crystal; space group; functional; result
CuIn3P2Te2; P-4m2; DFT (r2SCAN); "unit cell volume 223.5 Å³; number of atoms in the cell 8"
Sn7Si; P3m1; PET-OMAD-S (machine-learned potential); "unit cell volume 261.7 Å³; number of formula units Z 1"